| compound | symmetry | theory | Re εr at 633 nm wavelength | imaginary dielectric function ε2(633 nm) |
|---|---|---|---|---|
| Y2ScZrO | #123 | r2SCAN meta-GGA | -1.4 | 15 |